Computed values

## PbF2 [P41212]
PET-OMAD-S (machine-learned potential) results
unit cell volume (12 atoms): 214.8 Å³
volume per atom: 17.90 Å³